We ran DFT (r2SCAN) on HfFeZn2 [R3m] and found that its volume of the unit cell (hexagonal axes, 168 atoms) is 2538 Å³ and its volume per atom is 15.11 Å³.